Cd₅STe₄ (space group R3m)
functional: PBE
volume of the unit cell (hexagonal axes): 1023 Å³
number of atoms in the cell: 30

Cd₃Zn₃Se₂Te₄ (space group P3m1)
functional: SevenNet-0 (machine-learned potential)
unit cell volume: 368.7 Å³
number of atoms in the cell: 12

TaIrCo₂ (space group P4/mmm)
functional: r2SCAN
conventional cell volume: 51.34 Å³
number of atoms in the cell: 4

Nb4FeP (space group I422)
functional: r2SCAN
unit cell volume (Z = 2): 189.6 Å³

Y₂Ru₂Ir₃B₄ (space group Fmmm)
functional: r2SCAN
cell volume (44 atoms): 603.7 Å³

BaCuO₂ (barium cuprate) (space group Cmmm)
functional: SevenNet-l3i5 (machine-learned potential)
unit cell volume: 254.7 Å³
number of atoms in the cell: 16

TlPbCr₂F₉ (space group C2/c)
functional: PBE+U
unit cell volume (Z = 4): 786.8 Å³

KH₃F₄ (space group R3̄c)
functional: r2SCAN
volume of the conventional unit cell (hexagonal axes, 48 atoms): 551.0 Å³
volume per atom: 11.48 Å³